PBEsol gives TiHfCr [No. 74] a unit-cell volume of 192.6 Å³, a number of formula units Z of 4 and a volume per atom of 16.05 Å³. r2SCAN+D4 predicts that NbTe5 [P21/m] has a unit cell volume of 782.2 Å³ and a number of atoms in the cell of 24. r2SCAN+rVV10 predicts that Ba8IrO2 [No. 12] has a cell volume V of 1062 Å³, a number of atoms in the cell of 22 and a volume per atom of 48.27 Å³. MACE-MPA-0 (machine-learned potential) predicts that PbB2Se4 [No. 97] has a cell volume V (14 atoms) of 327.6 Å³ and a volume per atom of 23.40 Å³. WC gives CrPt5 [No. 123] a unit cell volume (Z = 1) of 87.18 Å³ and a volume per atom of 14.53 Å³. PBEsol gives Zn4Ga2N [No. 141] a unit cell volume (28 atoms) of 399.2 Å³. PBE predicts that wurtzite indium mononitride has a conventional cell volume (Z = 2) of 63.86 Å³. PBEsol gives Ba3Zn2Sb4 [No. 12] a unit cell volume (18 atoms) of 578.8 Å³ and a volume per atom of 32.16 Å³. r2SCAN predicts that LuOsIrB2 [No. 15] has a unit cell volume of 285.6 Å³ and a number of atoms in the cell of 20. r2SCAN gives CaAu2Si [No. 63] a unit cell volume (Z = 4) of 334.1 Å³. HSE06 gives Mg3Sc4Al [No. 123] a unit cell volume (8 atoms) of 177.4 Å³. r2SCAN+rVV10 predicts that TlAgP2S6 [No. 5] has a unit-cell volume of 444.0 Å³ and a number of formula units Z of 2.